DFT results

r2SCAN predicts that Cu3Dy3Sb4 [I-43d, #220] has an electron effective mass of 0.27 m0. r2SCAN predicts that Al11S16 [P-4m2, #115] has an average partial charge on aluminum by Bader partitioning of 2.34 e and an average partial charge on sulfur by Bader partitioning of -1.61 e. r²SCAN+rVV10 gives hexagonal niobium digermanide (10-10) on top of cubic praseodymium dihydride (110) a work per unit area to separate the interface into two free surfaces of 2.09 J m-2, a minimum distance across the interface d_min of 1.73 Å and a work function of NbGe2 minus that of PrH2 of 2.74 eV. r²SCAN+rVV10 predicts that amorphous Si0.9Y0.1O0.82N0.75 (remark: a learned potential made the glass) has a specific mass of 2.97 g/cm³. r²SCAN+rVV10 predicts that amorphous Hf59Zr41 oxide (remark: a learned potential made the glass; this method failed its lab check; its conductivities tend to be low) has an Allen–Feldman (AF) thermal conductivity at T = 300 K of 0.896 W/m·K and a 300 K thermal diffusivity of 0.353 mm²/s. AM05 predicts that Cd3Zn2Se2Te3 [R3m] has a ΔE_f of -0.41 eV atom⁻¹. r²SCAN+rVV10 predicts that orthorhombic perovskite-type sodium tantalate (001) covered by iron(110) (remark: this method failed a lab check: a work of adhesion's change between two substrates) has a reversible work per unit area to separate the interface into two free surfaces of 1.64 J m-2, a work of adhesion (capped at twice the metal surface energy) of 1.64 J m-2 and an equilibrium wetting angle θ_eq of 115 deg. rVV10 gives SnB2O3H2 [P31m, #157] (lattice fixed to that of SnB2O3F2) a lowest zone-center optical phonon frequency (negative if imaginary) of 127.9 cm^-1. AM05 gives TiHfCN [P2/m, #10] a DOS near E_F (about ±0.2 eV) of 0.297 states/eV per atom. r2SCAN gives MoO3 [Pna2_1, #33] a single-axis r.m.s. amplitude of vibration of O at 0 K of 6.1 pm, a single-axis r.m.s. amplitude of vibration of O at 300 K of 10.4 pm, a single-axis r.m.s. amplitude of vibration of Mo at 0 K of 3.3 pm and a single-axis r.m.s. amplitude of vibration of Mo at 300 K of 7.2 pm. r2SCAN predicts that Cu2RuSc8 [C2/m, #12] has a lightness in the CIE L*a*b* color space of 76, a colour parameter a* of 2, a CIELAB b* of 2 and a C*_ab of 2. r2SCAN predicts that Cu2F5 [C2/c] has a one-dimensional r.m.s. amplitude of vibration of copper atoms at 298 K of 0.077 Å and a one-dimensional r.m.s. amplitude of vibration of fluorine atoms at 298 K of 0.102 Å. HSE06+SOC gives electrons in ordered Mg0.75Zn0.25O [P4/mmm, #123] a Seebeck coefficient at 900 K and a carrier concentration of 1e+18 cm⁻³ of -499 μV/K, a Seebeck coefficient at 900 K and a carrier concentration of 1e+19 cm⁻³ of -303 μV/K and a Seebeck coefficient at 900 K and a carrier concentration of 1e+20 cm⁻³ of -128 μV/K. r²SCAN shifted to the HSE06 gap gives Na2ZrGe2O7 [P-1] a direct optical absorption onset E_onset at 1 μm⁻¹ of 6.10 eV, a calculated absorption onset energy minus bandgap of 0.42 eV, a direct optical absorption onset E_onset at 10 μm⁻¹ of 6.62 eV, an optical absorption coefficient for vertical transitions at a wavelength of 589 nm of 0.00 per μm and an ideal PCE at 0.5 μm absorber thickness (direct transitions only) of 0.0 %. r2SCAN predicts that HfScN2 [R-3m, #166] has a bulk elastic modulus of 244 GPa. r2SCAN predicts that YGa2Sb [P4/mmm] has an ε′(633 nm) of -16 and an imaginary permittivity ε″ at 633 nm of 31. r²SCAN+rVV10 gives Hf(H2PO4)(PO4)·2H2O [P2_1, #4] an inverse volume compressibility of 24.5 GPa. r2SCAN gives Ga9Co4Y11 [Cmmm, #65] an average Bader volume per Y atom of 16.7 Å³, an average Bader volume per Co atom of 19.8 Å³ and an average Bader volume per Ga atom of 26.7 Å³. r²SCAN shifted to the HSE06 gap predicts that MgGeB2O6 [C2/c] has a static refractive index n(0) of 1.73, a high-frequency dielectric constant of 2.98, a RI at 589 nm of 1.74, a birefringence Δn at long wavelengths of 0.060, a birefringence Δn at 589 nm of 0.061 and a ν_d of 78. r²SCAN shifted to the HSE06 gap gives HfCdBi2O6 [R3, #146] a static refractive index n(0) of 2.26, a high-frequency dielectric constant of 5.10, a RI at 589 nm of 2.34, a birefringence Δn at long wavelengths of 0.063, a birefringence Δn at 589 nm of 0.077 and a ν_d of 21. r²SCAN shifted to the HSE06 gap predicts that AgAsS2O8 [R-3] has a n_o(589 nm) of 1.95 and a refractive index at 589 nm for light polarized along c of 1.98. r2SCAN predicts that EuGe [Cmcm] has a ΔE_f of -0.81 eV atom⁻¹. r2SCAN predicts that Y4HfN5 [I4] has an yttrium 4d density of states at the Fermi energy per eV per yttrium atom of 0.22, a hafnium 5d density of states at the Fermi energy per eV per hafnium atom of 0.23 and a nitrogen 2p density of states at the Fermi energy per eV per nitrogen atom of 0.047. r²SCAN+rVV10 gives hexagonal zinc(0001) on top of tetragonal TaNi2(110) a work per unit area to separate the interface into two free surfaces of 2.98 J m-2, a minimum distance across the interface d_min of 2.56 Å and a work function of Zn minus that of TaNi2 of -0.821 eV. r2SCAN gives Sc4As2SeS [P2/m, #10] an ε_2^inter(3 eV) of 7.7 and an ε_2^inter(5 eV) of 8.5. r2SCAN gives Ni4MgSi6 [I-42m, #121] an ε_2^inter(3 eV) of 18 and an ε_2^inter(5 eV) of 10. HSE06 predicts that sillenite FeBi25O40 [P23, #195] has a calculated energy gap including spin-orbit interaction of 2.29 eV. r²SCAN+rVV10 with HSE06 band edges predicts that a tetragonal zinc fluoride (110)/tetragonal zirconium silicate (100) junction has a barrier height for holes going from ZnF2 to ZrSiO4 of -0.44 eV and a barrier height for electrons going from ZrSiO4 to ZnF2 of -0.77 eV. r2SCAN gives the Sn 3d core level of Heusler SnNi2Sc (reference: white tin, in space group 141) a Fermi-level-referenced binding energy (BE) of 484.85 eV, a BE shift of -0.05 eV, an initial-state core-level shift of -0.28 eV and a final-state contribution to the CLS of 0.23 eV. r2SCAN gives Zn3Pt4Sc [I4/mmm, #139] (remark: metallic, and in good metals electrons carry most of the heat) a bulk-to-shear modulus ratio of 2.53, a longitudinal speed of sound of 4.46 km/s, a shear wave velocity of 2.27 km/s, a mean acoustic wave velocity of 2.54 km/s, a T_D of 308 K and a glass limit of κ_lat of 0.83 W/m·K. r²SCAN+rVV10 gives Fm-3m Pt(111) on P63mc PbI2(0001) (remark: this method failed a lab check: work of separation) a work per unit area to separate the interface into two free surfaces of 0.576 J m-2. r²SCAN+U gives W2V3O12 [Pbcn, #60] a V 3d PDOS per atom integrated over occupied states of 3.0, a normalized first moment of the occupied V 3d projected density of states about E_F of -5.15 eV, a W 5d PDOS per atom integrated over occupied states of 3.1, a normalized first moment of the occupied W 5d projected density of states about E_F of -6.16 eV, an O 2p PDOS per atom integrated over occupied states of 4.8 and a normalized first moment of the occupied O 2p projected density of states about E_F of -5.06 eV.